With PET-MAD-S 1.6 (machine-learned potential), we obtain for BaCu<sub>2</sub>S<sub>2</sub> (I4/mmm) (-1.5% uniaxial strain along [110]) a lowest optical phonon at the zone centre (negative if imaginary) of 75.19 cm⁻¹.